{"compound": "hexagonal Ta2Nb3CN4", "space_group": "P-6m2, hexagonal", "system": "O substituting for N (O_N) (next to 3 Nb and 3 Ta), 1 of 16 replaced", "method": "r²SCAN", "lattice constant a [Å]": 2.965, "lattice constant c [Å]": 14.39, "mean distance from the doped site to its 6 nearest neighbours [Å]": 2.269, "change in volume per atom [%]": 0.105}
{"compound": "rhombohedral Bi3InO6", "space_group": "R-3, rhombohedral", "method": "r²SCAN", "energy above hull [meV/atom]": 59, "cohesive energy [eV/atom]": 4.00, "density [g/cm³]": 8.41, "formation energy with spin-orbit coupling [eV/atom]": -1.234}
{"compound": "hexagonal LaCeCu2Si2", "space_group": "P-6m2, hexagonal", "method": "LDA", "formation energy [eV/atom]": -0.55}
{"compound": "rhombohedral ScRhZnCd3", "space_group": "R3m, rhombohedral", "method": "mBEEF", "formation energy [eV/atom]": -0.19}
{"compound": "monoclinic Hg2Ge2AsP3", "space_group": "C2, monoclinic", "system": "La substituting for Hg (La_Hg), in the growth environment that most promotes this defect", "method": "r2SCAN with HSE06 band edges", "formation energy with Fermi level at valence band top (charge +1) [eV]": 1.71, "formation energy with Fermi level at valence band top (charge 0) [eV]": 2.19}
{"compound": "monoclinic Ca4Ni2CuC5", "space_group": "C2/m, monoclinic", "method": "r²SCAN", "bulk modulus [GPa]": 82}
{"compound": "MnN", "space_group": "Pmmn", "method": "r²SCAN", "states at the Fermi level per eV per atom of its element (Mn 3d)": 0.46, "states at the Fermi level per eV per atom of its element (N 2p)": 0.21}
{"compound": "rhombohedral NaAl3O6H2", "space_group": "R-3m, rhombohedral", "method": "r2SCAN, of the electrons alone, at long wavelengths", "birefringence": 0.041, "refractive index": 1.684}
{"compound": "HfNbN", "space_group": "P4/mmm", "system": "spin-orbit: if heavy", "method": "Eliashberg theory (on r2SCAN's linear response, with PBEsol's spin-orbit correction)", "coherence length without defects in r2SCAN, with any correction for spin-orbit coupling [nm]": 101, "spread of the superconducting gap over the Fermi surface in r2SCAN, with any correction for spin-orbit coupling [%]": 59, "product of λ and the phonons' mean square energy in r2SCAN, with any correction for spin-orbit coupling [meV²]": 393}
{"compound": "rhombohedral LiRhF6", "space_group": "R-3, rhombohedral", "method": "r²SCAN", "energy above hull [meV/atom]": 0.0, "cohesive energy [eV/atom]": 3.55, "density [g/cm³]": 3.87}
{"compound": "monoclinic Eu2Mg3H10", "space_group": "C2/m, monoclinic", "method": "r2SCAN shifted to the HSE06 gap", "refractive index at 589 nm (at 42° from a)": 2.28, "refractive index at 589 nm (at 21° from c)": 2.30, "refractive index at 589 nm (along b)": 2.32}
{"compound": "Mg6PtAg", "space_group": "I4/mmm", "method": "r²SCAN", "volume [Å³/atom]": 19.2}
{"compound": "orthorhombic Rb2MnSnTe4", "space_group": "Fddd, orthorhombic", "method": "r2SCAN+rVV10", "energy above hull [meV/atom]": 27, "cohesive energy [eV/atom]": 3.09, "density [g/cm³]": 4.57, "formation energy with spin-orbit coupling [eV/atom]": -0.762}
{"compound": "monoclinic AgPt2Se4", "space_group": "P2/m, monoclinic", "method": "r2SCAN shifted to the HSE06 gap", "refractive index at 589 nm (at 54° from a)": 4.34, "refractive index at 589 nm (at 26° from c)": 4.99, "refractive index at 589 nm (along b)": 4.54}
{"compound": "rhombohedral HgIrF6", "space_group": "R-3, rhombohedral", "method": "r2SCAN+rVV10", "calculated band gap [eV]": 0.30}
{"compound": "orthorhombic Fr3TlAs", "space_group": "Cmcm, orthorhombic", "method": "r2SCAN+rVV10", "volume [Å³/atom]": 50.8}
{"compound": "tetragonal IrPtGa2", "space_group": "P4/mmm, tetragonal", "method": "r²SCAN", "plasma frequency [eV]": 7.03, "rms Fermi velocity [×10⁵ m/s]": 10.5, "resistivity times mean free path [×10⁻¹⁶ Ω m²]": 10.8, "lowest plasma frequency [eV]": 5.65, "highest plasma frequency [eV]": 9.18, "resistivity times mean free path along best axis [×10⁻¹⁶ Ω m²]": 6.57}
{"compound": "monoclinic CaAgBiS3", "space_group": "P2_1/m, monoclinic", "method": "r²SCAN", "highest polar longitudinal frequency [cm-1]": 276}
{"compound": "orthorhombic Pt2B", "space_group": "Pnnm, orthorhombic", "method": "PET-MAD-S 1.6 (machine-learned potential)", "shear modulus (Hill average) [GPa]": 62.03, "Young's modulus (Hill average) [GPa]": 169.6, "highest zone-centre vibration of the computed cell [cm⁻¹]": 574.2, "Poisson's ratio (Hill average)": 0.367, "longitudinal speed of sound in a polycrystal [km/s]": 4.183, "transverse speed of sound in a polycrystal [km/s]": 1.916}
{"compound": "(11-20)-oriented trigonal magnesium orthogermanate surface", "space_group": "P-3m1, trigonal", "method": "r²SCAN", "surface energy [J/m2]": 1.38}
{"compound": "tetragonal Ni8In2As", "space_group": "P4/mmm, tetragonal", "method": "r²SCAN", "quadrupole coupling size (As) [MHz]": 26.3, "highest NQR line (As) [MHz]": 13.2}
{"compound": "BiMgO3", "space_group": "Pnma", "system": "holes", "method": "r2SCAN + spin-orbit coupling", "remark": "The undoped crystal's own electrons and holes change the coefficient by 10 μV/K or more up to 10²¹ per cm³ at 300 K, up to 10²¹ at 600 K and up to 10²¹ at 900 K, and the second set's often at heavier doping and lower temperature too. Those values hang on the overlap, and on giving electrons and holes the same relaxation time. r2SCAN can close a real gap. HSE06 gives these bands no gap", "Seebeck coefficient at 600 K (doping 1e+18 per cm³) [μV/K]": 0, "Seebeck coefficient at 600 K (doping 1e+19 per cm³) [μV/K]": 0, "Seebeck coefficient at 600 K (doping 1e+20 per cm³) [μV/K]": 2, "Seebeck coefficient at 600 K (doping 1e+21 per cm³) [μV/K]": 19}
{"compound": "rhombohedral BiMg2GaO6", "space_group": "R3, rhombohedral", "method": "r²SCAN", "formation energy [eV/atom]": -2.03}
{"compound": "orthorhombic Pb6O4(BO3)(NO3)", "space_group": "Pmmn, orthorhombic", "system": "(010) slab, Pb-terminated, with Pb and 2 O beneath, from the bulk band edges", "method": "r2SCAN+rVV10", "surface ionization energy [eV]": 4.94}